Simulation summary

At the DFT-r2SCAN level, Ni2YGe (P63/mmc) shows a real part of the dielectric constant at a wavelength of 633 nm of -1.2 and an Im(ε) at 633 nm of 12.